Computed values

- TlPb2LaBr8 (space group No. 10): r2SCAN+rVV10 shifted to the HSE06 gap direct-transition absorption onset at α = 1 × 10⁴ cm⁻¹ 3.84 eV, calculated excess of the optical onset over the energy gap 0.39 eV, direct-transition absorption onset at α = 10 × 10⁴ cm⁻¹ 4.27 eV, direct-transition absorption coefficient α(589 nm) 0.00 per μm, ideal solar cell efficiency for a 0.5 μm thick absorber with direct absorption only 0.2 %
- C12H17NO4S (space group No. 4): r2SCAN+rVV10 shifted to the HSE06 gap direct-transition absorption onset at α = 1 × 10⁴ cm⁻¹ 5.28 eV, calculated excess of the optical onset over the energy gap 0.07 eV, direct-transition absorption onset at α = 10 × 10⁴ cm⁻¹ 5.91 eV, direct-transition absorption coefficient α(589 nm) 0.00 per μm, ideal solar cell efficiency for a 0.5 μm thick absorber with direct absorption only 0.0 %
- CaLaGa3O7 (space group P21): r2SCAN shifted to the HSE06 gap direct-transition absorption onset at α = 1 × 10⁴ cm⁻¹ 5.05 eV, calculated excess of the optical onset over the energy gap 0.04 eV, direct-transition absorption onset at α = 10 × 10⁴ cm⁻¹ 5.90 eV, direct-transition absorption coefficient α(589 nm) 0.00 per μm, ideal solar cell efficiency for a 0.5 μm thick absorber with direct absorption only 0.0 %
- Rb2GeCl2F4 (space group No. 12): r2SCAN shifted to the HSE06 gap direct-transition absorption onset at α = 1 × 10⁴ cm⁻¹ 6.42 eV, calculated excess of the optical onset over the energy gap 0.23 eV, direct-transition absorption onset at α = 10 × 10⁴ cm⁻¹ 7.32 eV, direct-transition absorption coefficient α(589 nm) 0.00 per μm, ideal solar cell efficiency for a 0.5 μm thick absorber with direct absorption only 0.0 %
- Pr3WO6Cl3 (space group P63/m): r2SCAN shifted to the HSE06 gap (remark: 4f levels left out) direct-transition absorption onset at α = 1 × 10⁴ cm⁻¹ 4.54 eV, calculated excess of the optical onset over the energy gap 0.03 eV, direct-transition absorption onset at α = 10 × 10⁴ cm⁻¹ 4.92 eV, direct-transition absorption coefficient α(589 nm) 0.00 per μm, ideal solar cell efficiency for a 0.5 μm thick absorber with direct absorption only 0.0 %
- SrYBO4 (space group No. 11): r2SCAN shifted to the HSE06 gap direct-transition absorption onset at α = 1 × 10⁴ cm⁻¹ 6.34 eV, calculated excess of the optical onset over the energy gap 0.21 eV, direct-transition absorption onset at α = 10 × 10⁴ cm⁻¹ 7.35 eV, direct-transition absorption coefficient α(589 nm) 0.00 per μm, ideal solar cell efficiency for a 0.5 μm thick absorber with direct absorption only 0.0 %
- Rb2MgNpS4 (space group No. 10): r2SCAN+rVV10 shifted to the HSE06 gap direct-transition absorption onset at α = 1 × 10⁴ cm⁻¹ 3.00 eV, calculated excess of the optical onset over the energy gap 0.26 eV, direct-transition absorption onset at α = 10 × 10⁴ cm⁻¹ 3.65 eV, direct-transition absorption coefficient α(589 nm) 0.00 per μm, ideal solar cell efficiency for a 0.5 μm thick absorber with direct absorption only 3.8 %
- SrSnSiS4 (space group P21/m): r2SCAN shifted to the HSE06 gap direct-transition absorption onset at α = 1 × 10⁴ cm⁻¹ 3.27 eV, calculated excess of the optical onset over the energy gap 0.52 eV, direct-transition absorption onset at α = 10 × 10⁴ cm⁻¹ 3.55 eV, direct-transition absorption coefficient α(589 nm) 0.00 per μm, ideal solar cell efficiency for a 0.5 μm thick absorber with direct absorption only 2.3 %
- LiAgMgCl4 (space group No. 74): r2SCAN shifted to the HSE06 gap direct-transition absorption onset at α = 1 × 10⁴ cm⁻¹ 4.91 eV, calculated excess of the optical onset over the energy gap 0.10 eV, direct-transition absorption onset at α = 10 × 10⁴ cm⁻¹ 6.23 eV, direct-transition absorption coefficient α(589 nm) 0.00 per μm, ideal solar cell efficiency for a 0.5 μm thick absorber with direct absorption only 0.0 %
- La2Cu2O5 (space group No. 84): r2SCAN shifted to the HSE06 gap direct-transition absorption onset at α = 1 × 10⁴ cm⁻¹ 3.12 eV, calculated excess of the optical onset over the energy gap 0.00 eV, direct-transition absorption onset at α = 10 × 10⁴ cm⁻¹ 3.17 eV, direct-transition absorption coefficient α(589 nm) 0.00 per μm, ideal solar cell efficiency for a 0.5 μm thick absorber with direct absorption only 3.3 %
- LiTlCl4 (space group No. 112): r2SCAN+rVV10 shifted to the HSE06 gap direct-transition absorption onset at α = 1 × 10⁴ cm⁻¹ 3.62 eV, calculated excess of the optical onset over the energy gap 0.01 eV, direct-transition absorption onset at α = 10 × 10⁴ cm⁻¹ 4.03 eV, direct-transition absorption coefficient α(589 nm) 0.00 per μm, ideal solar cell efficiency for a 0.5 μm thick absorber with direct absorption only 0.8 %
- Rb4Ni3F10 (space group No. 139): r2SCAN+U shifted to the HSE06 gap direct-transition absorption onset at α = 1 × 10⁴ cm⁻¹ 6.43 eV, calculated excess of the optical onset over the energy gap 0.32 eV, direct-transition absorption onset at α = 10 × 10⁴ cm⁻¹ 6.53 eV, direct-transition absorption coefficient α(589 nm) 0.00 per μm, ideal solar cell efficiency for a 0.5 μm thick absorber with direct absorption only 0.0 %